Computed values

- Na3AuO2 [P42/mnm], electrons: HSE06 + spin-orbit coupling maximum PF/τ at room temperature 11 ×10¹⁰ W/(m K² s), maximum PF/τ at 600 K 25 ×10¹⁰ W/(m K² s), maximum PF/τ at 900 K 33 ×10¹⁰ W/(m K² s)
- M-Nb2O5 [I4/mmm], electrons: r2SCAN + spin-orbit coupling maximum PF/τ at room temperature 3.2 ×10¹⁰ W/(m K² s), maximum PF/τ at 600 K 6.9 ×10¹⁰ W/(m K² s), maximum PF/τ at 900 K 10 ×10¹⁰ W/(m K² s)